Calculated properties

When Bi4SiSe7 (P-3m1, #164) is calculated with r2SCAN+rVV10, the unit cell volume is 331.4 Å³ and the number of formula units Z is 1.
When WTiSi4 (Cmme, #67) is calculated with r2SCAN, the cell volume V (Z = 4) is 329.0 Å³.
When LaRu3B2 (P6/mmm) is calculated with r2SCAN, the unit-cell volume is 81.42 Å³ and the number of formula units Z is 1.
When parascandolaite (KMgF3) is calculated with PET-OMat-S+D3(BJ) (machine-learned potential), the unit cell volume is 64.75 Å³ and the number of formula units Z is 1.